Simulation summary

compound & symmetry & method & formation energy referenced to the Fm-3m phases of PbTe and SnTe [meV/atom] \\
\hline
PbSnTe2 & P4/mmm, tetragonal & DFT (PBE) & 6.233 \\